DFT results

Q: What does r2SCAN+rVV10 give for melt-quenched amorphous Si0.56Ca0.44O1.17N0.26 (remark: a learned potential made the glass)?
A: The minimum thermal conductivity κ_min at room temperature from the Cahill model is 1.1 W/m·K, the κ_min (Cahill-Pohl, high-T limit) is 1.3 W/m·K, the longitudinal sound velocity is 6.37 km s⁻¹ and the v_T is 3.36 km s⁻¹.

Task: estimate the r2SCAN shifted to the HSE06 gap result for monoclinic Tm2CuB4O10 in No. 14.
Answer: n_∞ 1.79, high-frequency dielectric constant 3.21, RI at 589 nm 1.81, zero-frequency electronic birefringence Δn(0) 0.054, Δn at 589 nm 0.061 and Abbe number 62

Task: estimate the DFT (r2SCAN) result for tetragonal YPd12In3 in No. 123.
Answer: interband part of Im ε(ω) at a photon energy of 3 eV 12 and interband part of Im ε(ω) at a photon energy of 5 eV 6.2

Q: What does hybrid DFT (HSE06) give for a pair made of a Zn-site vacancy and a N dopant on a Te site in cubic zinc telluride in No. 216 (remark: N_Te–v_Zn(+2) can rearrange into a lower defect; the host may rearrange around N_Te–v_Zn(+2); N_Te–v_Zn can rearrange into a lower defect; shallow levels aren't counted)?
A: The upper limit of the stable charge-state range is 2 e.

Q: What does DFT (r2SCAN) give for V4GaGe in P4/mmm?
A: The second-order elastic constant C11 is 221 GPa, the second-order elastic constant C12 is 101 GPa, the second-order elastic constant C13 is 70.2 GPa, the second-order elastic constant C33 is 265 GPa, the second-order elastic constant C44 is 109 GPa and the second-order elastic constant C66 is 107 GPa.

Task: estimate the r2SCAN with HSE06 band edges result for a Cl antisite on the O site in rhombohedral KZn2(BO3)Cl2 in No. 155.
Answer: (+/-) transition level above the valence band 3.81 eV and (+/-) transition level below the conduction band 1.77 eV

Task: estimate the r2SCAN+rVV10 result for trigonal Cs3LaU2Se9 in No. 164.
Answer: ΔE_hull 84 meV per atom, E_coh 4.33 eV/atom, crystal density 5.67 g/cm³ and DFT+SOC formation energy -1.497 eV/atom

Task: estimate the DFT (r2SCAN) result for hexagonal ScAu2Al in No. 194.
Answer: Drude plasma energy ħΩ_p 4.07 eV, v_F,rms 4.78 ×10⁵ m/s, bulk resistivity × electron mean free path 15.5 ×10⁻¹⁶ Ω m², minimum plasma frequency 3.39 eV, ω_p,max 4.37 eV and ρλ along the most favorable axis 14.3 ×10⁻¹⁶ Ω m²

Task: estimate the r2SCAN with spin–orbit coupling result for monoclinic SrTeSe2 in No. 6.
Answer: valence-band spin splitting Δ_v 130 meV and CB spin splitting 120 meV

Q: What does r2SCAN+rVV10 with HSE06 band edges give for the H interstitial in tetragonal Al2SiTe in No. 122 (in the growth regime where the defect forms most readily)?
A: The ΔE_f(q = +1) with the Fermi energy at the VBM is 0.63 eV and the ΔE_f(q = -1) with the Fermi energy at the VBM is 2.17 eV.

Task: estimate the DFT (r2SCAN) result for the (101) surface of MnP-type palladium monogermanide in No. 62 (top layer Ge, then Ge and 2 Pd).
Answer: direction-averaged surface stress (tensile positive) 2.3 N/m

Task: estimate the HISS result for the (100) surface of TaFePt2 in I4/mmm (3.8 Å film) (remark: doubtful).
Answer: work function Φ 4.90 eV

Q: What does hybrid DFT (HSE06) give for monoclinic Ga2Al2NP3 in No. 8 (biaxially strained by -1% in the (100) plane)?
A: The calculated direct band gap is 1.136 eV, the direction-averaged hole mass m_h (harmonic mean) is 0.287 m_0, the energy relative to the unstrained structure is 2.700 meV per atom and the mean in-plane stress (negative in compression) is -2.509 GPa.

Task: estimate the r2SCAN+rVV10 result for P6/mmm NdGa2(0001) on I41/amd ThSiO4(100) (remark: this method failed a lab check: work of separation).
Answer: separation work 1.46 J m-2

Q: What does r2SCAN+U+rVV10 give for tetragonal Fr2MnCl5 in No. 107?
A: The Curie transition temperature is 19 K, the molecular-field ordering temperature is 24 K, the Weiss temperature θ_W is 24 K, the width of the magnon spectrum is 6.3 meV, the spin-wave stiffness constant D is 26 meV Å² and the exchange stiffness A is 0.15 pJ/m.

Task: estimate the DFT (r2SCAN) result for tetragonal La4CeN5 in No. 79.
Answer: E_f -1.56 eV/atom

Q: What does DFT (r2SCAN) give for rhombohedral ordered Cs0.5Na0.5BF4 in No. 148?
A: The splitting of the top two valence bands is 0.00 eV.

Q: What does r2SCAN+rVV10 give for monoclinic Mg4SnSe6 in No. 9?
A: The DOS effective mass m_d* of the conduction band is 0.29 m_0, the effective DOS N_c (T = 300 K) is 3.9e+18 per cm³, the energy difference between the first and second conduction bands is 0.50 eV, the m_h* is 2.3 m_0, the density-of-states mass m_d* for holes is 5.2 m_0 and the N_v at room temperature is 3e+20 per cm³.

Task: estimate the DFT (PBEsol) result for Ta3Cr4 in I4/mmm.
Answer: elastic constant C33 407.9 GPa, elastic constant C44 61.68 GPa, Poisson's ratio (Voigt–Reuss–Hill average) 0.348, longitudinal sound speed in the polycrystalline material 5.228 km s⁻¹, polycrystalline transverse sound velocity 2.521 km s⁻¹ and Debye characteristic temperature from elastic data 350.8 K

Q: What does r2SCAN+rVV10 give for triclinic CoNb2S6 in No. 2?
A: The PDOS(E_F) of cobalt 3d orbitals per eV per atom of Co is 0.16, the PDOS(E_F) of niobium 4d orbitals per eV per atom of Nb is 0.26 and the PDOS(E_F) of sulfur 3p orbitals per eV per atom of S is 0.061.

Q: What does r2SCAN+U give for hexagonal Na3LaMn3O3(AsO4)3 in No. 176?
A: The net spin moment is 0.48 μB/atom.

Task: estimate the r2SCAN+rVV10 and r2SCAN result for MgGaAlTe4 in I-4.
Answer: Fröhlich α (electrons) 0.470, polaron binding energy for electrons 14 meV, polaronic electron mass 0.38 m_0 and average LO phonon energy 29 meV

Task: estimate the r2SCAN+rVV10 result for triclinic C18H10Cl2O2 in No. 2.
Answer: DOS effective mass m_d* of the conduction band 5.5 m_0, effective DOS N_c (T = 300 K) 3.2e+20 per cm³, energy difference between the first and second conduction bands 0.09 eV, m_h* 5.4 m_0, density-of-states mass m_d* for holes 4.9 m_0 and N_v at room temperature 2.7e+20 per cm³

Q: What does DFT (r2SCAN) give for tetragonal YNiCuSn2 in No. 119?
A: The E_f is -0.39 eV/atom.

Q: What does DFT (PBEsol) give for TiMo7 in Cmmm?
A: The electron-phonon resistivity at 300 K is 5.6 μΩ cm.

Task: estimate the DFT (r2SCAN) result for orthorhombic Zr2FeNi in No. 38.
Answer: shortest Fe–Ni distance 2.50 angstrom, shortest Zr–Ni distance 2.68 angstrom and shortest Zr–Fe distance 2.69 angstrom

Q: What does DFT (r2SCAN) give for ZrPdAl in P-62m?
A: The unscreened Drude plasma energy is 2.79 eV, the minimum unscreened plasma energy over polarizations is 1.11 eV, the lowest plasmon energy ħω_pl is 15.83 eV, the solar absorptance α_s (opaque) is 43 %, the luminous transmittance of a 10 nm thick film is 18 % and the width of the hyperbolic region is 0.24 eV.

Q: What does DFT (r2SCAN) give for tetragonal LaSnO in No. 129?
A: The width of the hyperbolic region is 0.54 eV and the absorptive part ε_2 of the interband dielectric function averaged from 800 to 2500 nm is 10.

Task: estimate the r2SCAN with HSE06 band edges result for a Ho dopant on a Ga site in orthorhombic ordered Ga0.25Al0.75N in No. 31 (remark: 4f levels left out).
Answer: (+/0) donor level above the valence band 0.32 eV and (+/0) donor level below the conduction band 4.64 eV

Q: What does DFT (r2SCAN) give for orthorhombic RuPdGaAl in No. 47 (remark: metallic, and in good metals electrons carry most of the heat)?
A: The electronic thermal conductivity from the Wiedemann–Franz law at room temperature is 100 W/m·K, the Pugh's ratio B/G is 2.16, the longitudinal sound velocity is 5.93 km s⁻¹, the transverse speed of sound is 3.17 km s⁻¹, the mean acoustic wave velocity is 3.54 km s⁻¹, the Debye characteristic temperature is 441 K and the amorphous limit of the lattice thermal conductivity is 1.2 W/m·K.

Task: estimate the r2SCAN+rVV10 result for R-3c InF3(10-14) on R-3 BaSnF6(01-12).
Answer: separation work 1.12 J m-2, shortest distance across the interface 2.13 angstrom and interface dipole Δ 1.01 eV

Task: estimate the DFT (r2SCAN) result for Y12Fe6Bi in Im-3.
Answer: electron count per formula unit in the interstitial region 0.76